Computed values

| Crystal | Symmetry | experiment | Method | Result |
|---|---|---|---|---|
| IrZr$_{3}$C | Cmcm, no. 63 | - | r2SCAN | energy above hull 39 meV/atom; cohesive energy 7.20 eV/atom; states at Fermi level 0.77 per eV per atom; unenhanced Sommerfeld coefficient 9.10 mJ/(mol K²); density 9.10 g/cm³; formation energy with spin-orbit coupling -0.838 eV/atom |
| Sn$_{2}$Ni$_{3}$Mg | P6/mmm, no. 191 | - | r2SCAN | energy above hull 234 meV/atom; cohesive energy 3.72 eV/atom; states at Fermi level 0.65 per eV per atom; unenhanced Sommerfeld coefficient 9.24 mJ/(mol K²); density 7.25 g/cm³; formation energy with spin-orbit coupling -0.017 eV/atom |
| GaCu$_{2}$Te$_{3}$ | Cc, no. 9 | - | r2SCAN+rVV10 | energy above hull 0.0 meV/atom; cohesive energy 3.37 eV/atom; states at Fermi level 0.40 per eV per atom; unenhanced Sommerfeld coefficient 5.58 mJ/(mol K²); density 6.16 g/cm³; formation energy with spin-orbit coupling -0.234 eV/atom |
| SnTa$_{2}$B | P6$_{3}$/mmc, no. 194 | - | r2SCAN | energy above hull 58 meV/atom; cohesive energy 6.76 eV/atom; states at Fermi level 0.48 per eV per atom; unenhanced Sommerfeld coefficient 4.48 mJ/(mol K²); density 12.63 g/cm³; formation energy with spin-orbit coupling -0.426 eV/atom |
| HfZr3N | Cm | - | r2SCAN | energy above hull 45 meV/atom; cohesive energy 6.44 eV/atom; states at Fermi level 0.41 per eV per atom; unenhanced Sommerfeld coefficient 4.80 mJ/(mol K²); density 8.00 g/cm³; formation energy with spin-orbit coupling -0.797 eV/atom |
| CePdSi | P63/mmc | - | r2SCAN | energy above hull 17 meV/atom; cohesive energy 5.18 eV/atom; states at Fermi level 1.04 per eV per atom; unenhanced Sommerfeld coefficient 7.35 mJ/(mol K²); density 7.14 g/cm³ |
| Nb3InC | Cmcm | - | r2SCAN | energy above hull 57 meV/atom; cohesive energy 6.23 eV/atom; states at Fermi level 0.52 per eV per atom; unenhanced Sommerfeld coefficient 6.10 mJ/(mol K²); density 8.23 g/cm³ |
| CuPd$_{9}$Cr$_{2}$ | P4/mmm, no. 123 | - | r2SCAN | energy above hull 6 meV/atom; cohesive energy 4.10 eV/atom; states at Fermi level 1.36 per eV per atom; unenhanced Sommerfeld coefficient 38.6 mJ/(mol K²); density 10.7 g/cm³ |
| Ga$_{2}$Ir$_{2}$CoMnV$_{2}$ | P$\bar{4}$m2, no. 115 | - | r2SCAN | energy above hull 24 meV/atom; cohesive energy 5.10 eV/atom; states at Fermi level 0.50 per eV per atom; unenhanced Sommerfeld coefficient 9.44 mJ/(mol K²); density 11.52 g/cm³; formation energy with spin-orbit coupling -0.446 eV/atom |
| AlRuLa$_{2}$ | P6$_{3}$cm, no. 185 | - | r2SCAN | energy above hull 30 meV/atom; cohesive energy 4.88 eV/atom; states at Fermi level 1.01 per eV per atom; unenhanced Sommerfeld coefficient 9.52 mJ/(mol K²); density 6.89 g/cm³ |
| MnTcCeSi$_{2}$ | I$\bar{4}$m2, no. 119 | - | r2SCAN | energy above hull 0.0 meV/atom; cohesive energy 5.23 eV/atom; states at Fermi level 0.59 per eV per atom; unenhanced Sommerfeld coefficient 6.95 mJ/(mol K²); density 6.72 g/cm³ |
| NbPd2 | I4/mmm | - | r2SCAN | energy above hull 47 meV/atom; cohesive energy 5.27 eV/atom; states at Fermi level 0.57 per eV per atom; unenhanced Sommerfeld coefficient 4.05 mJ/(mol K²); density 10.64 g/cm³ |
| IrNi$_{6}$Fe$_{2}$ | C2/m, no. 12 | - | r2SCAN | energy above hull 53 meV/atom; cohesive energy 4.99 eV/atom; states at Fermi level 0.78 per eV per atom; unenhanced Sommerfeld coefficient 16.47 mJ/(mol K²); density 10.66 g/cm³; formation energy with spin-orbit coupling -0.065 eV/atom |
| Sn$_{2}$Ni$_{9}$Hf | P4/mmm, no. 123 | - | r2SCAN | energy above hull 5 meV/atom; cohesive energy 4.81 eV/atom; states at Fermi level 0.34 per eV per atom; unenhanced Sommerfeld coefficient 9.6 mJ/(mol K²); density 10.41 g/cm³; formation energy with spin-orbit coupling -0.252 eV/atom |
| TiU$_{3}$K$_{4}$S$_{8}$ | R$\bar{3}$m, no. 166 | - | r2SCAN+rVV10 | energy above hull 25 meV/atom; cohesive energy 4.93 eV/atom; states at Fermi level 0.20 per eV per atom; unenhanced Sommerfeld coefficient 7.5 mJ/(mol K²); density 4.83 g/cm³; formation energy with spin-orbit coupling -1.728 eV/atom |
| PdIrAs | P4/nmm, no. 129 | - | r2SCAN | energy above hull 74 meV/atom; cohesive energy 4.97 eV/atom; states at Fermi level 0.13 per eV per atom; unenhanced Sommerfeld coefficient 0.90 mJ/(mol K²); density 12.96 g/cm³; formation energy with spin-orbit coupling -0.248 eV/atom |
| Zn$_{2}$Mg$_{7}$Ba$_{3}$ | R$\bar{3}$m, no. 166 | - | r2SCAN | energy above hull 25 meV/atom; cohesive energy 1.85 eV/atom; states at Fermi level 0.70 per eV per atom; unenhanced Sommerfeld coefficient 19.9 mJ/(mol K²); density 3.33 g/cm³ |
| YPtAsO | P4/nmm | - | r2SCAN | energy above hull 190 meV/atom; cohesive energy 5.83 eV/atom; states at Fermi level 0.37 per eV per atom; unenhanced Sommerfeld coefficient 3.52 mJ/(mol K²); density 9.22 g/cm³; formation energy with spin-orbit coupling -1.939 eV/atom |
| Sr2MgAg3Sn4 | P-4m2 | - | r2SCAN | energy above hull 15 meV/atom; cohesive energy 3.10 eV/atom; states at Fermi level 0.41 per eV per atom; unenhanced Sommerfeld coefficient 9.6 mJ/(mol K²); density 6.40 g/cm³; formation energy with spin-orbit coupling -0.411 eV/atom |
| CoMn$_{2}$Ge | Imm2, no. 44 | - | r2SCAN | energy above hull 76 meV/atom; cohesive energy 3.90 eV/atom; states at Fermi level 0.56 per eV per atom; unenhanced Sommerfeld coefficient 5.28 mJ/(mol K²); density 7.65 g/cm³ |
| η-carbide-type Ir$_{2}$Ti$_{4}$O | - | - | r2SCAN | energy above hull 0.0 meV/atom; cohesive energy 6.55 eV/atom; states at Fermi level 0.86 per eV per atom; unenhanced Sommerfeld coefficient 14.21 mJ/(mol K²); density 10.04 g/cm³; formation energy with spin-orbit coupling -1.437 eV/atom |
| Ga$_{2}$ZnSc | Cmcm, no. 63 | - | r2SCAN | energy above hull 69 meV/atom; cohesive energy 3.23 eV/atom; states at Fermi level 0.41 per eV per atom; unenhanced Sommerfeld coefficient 3.88 mJ/(mol K²); density 6.08 g/cm³ |
| TiHfN$_{2}$ | R$\bar{3}$m, no. 166 | - | r2SCAN | energy above hull 41 meV/atom; cohesive energy 7.05 eV/atom; states at Fermi level 0.39 per eV per atom; unenhanced Sommerfeld coefficient 3.68 mJ/(mol K²); density 9.95 g/cm³; formation energy with spin-orbit coupling -1.888 eV/atom |
| Mn$_{2}$Ce$_{2}$RaO$_{7}$ | I4/mmm, no. 139 | - | r2SCAN+U | energy above hull 67 meV/atom; states at Fermi level 0.27 per eV per atom; unenhanced Sommerfeld coefficient 7.7 mJ/(mol K²); density 7.42 g/cm³; states at Fermi level with spin-orbit coupling 0.28 per eV per atom |
| Al | P$\bar{6}$2m, no. 189 | Al (Fm-3m): cohesive energy = 3.383 eV per atom (enthalpy of atomisation); Al (phase not stated): Sommerfeld coefficient = 1.35 mJ/(mol K²) (normal state in 300 Oe field, low-temperature specific heat), density = 2.7 g/cm³ (293 K, cubic) | r2SCAN | energy above hull 67 meV/atom; cohesive energy 3.53 eV/atom; states at Fermi level 0.41 per eV per atom; unenhanced Sommerfeld coefficient 0.97 mJ/(mol K²); density 2.76 g/cm³ |
| Sc$_{6}$CoTe$_{5}$ | C2/m, no. 12 | - | r2SCAN+rVV10 | energy above hull 6 meV/atom; cohesive energy 4.74 eV/atom; states at Fermi level 0.20 per eV per atom; unenhanced Sommerfeld coefficient 5.6 mJ/(mol K²); density 5.44 g/cm³; formation energy with spin-orbit coupling -1.171 eV/atom |
| Y$_{4}$CON$_{2}$ | I4/mmm, no. 139 | - | r2SCAN | energy above hull 0.0 meV/atom; cohesive energy 6.52 eV/atom; states at Fermi level 0.02 per eV per atom; unenhanced Sommerfeld coefficient 0.40 mJ/(mol K²); density 5.72 g/cm³ |
| Sc8Fe2Rh | C2/m | - | r2SCAN | energy above hull 154 meV/atom; cohesive energy 4.37 eV/atom; states at Fermi level 0.74 per eV per atom; unenhanced Sommerfeld coefficient 19.2 mJ/(mol K²); density 4.22 g/cm³ |
| Ag7SeS2F2 | Imm2 | - | r2SCAN | energy above hull 77 meV/atom; cohesive energy 2.94 eV/atom; states at Fermi level 0.27 per eV per atom; unenhanced Sommerfeld coefficient 7.6 mJ/(mol K²); density 6.46 g/cm³ |
| Pt$_{12}$Mn$_{3}$Mo | P4/mmm, no. 123 | - | r2SCAN | energy above hull 8 meV/atom; cohesive energy 5.68 eV/atom; states at Fermi level 0.74 per eV per atom; unenhanced Sommerfeld coefficient 28.0 mJ/(mol K²); density 17.94 g/cm³; formation energy with spin-orbit coupling -0.439 eV/atom |
| Ni$_{6}$FeV$_{2}$ | C2/m, no. 12 | - | r2SCAN | energy above hull 94 meV/atom; cohesive energy 4.77 eV/atom; states at Fermi level 0.80 per eV per atom; unenhanced Sommerfeld coefficient 17.01 mJ/(mol K²); density 8.51 g/cm³ |
| PtRh$_{2}$Mg$_{5}$ | Pbam, no. 55 | - | r2SCAN | energy above hull 39 meV/atom; cohesive energy 3.66 eV/atom; states at Fermi level 0.43 per eV per atom; unenhanced Sommerfeld coefficient 8.08 mJ/(mol K²); density 6.69 g/cm³; formation energy with spin-orbit coupling -0.513 eV/atom |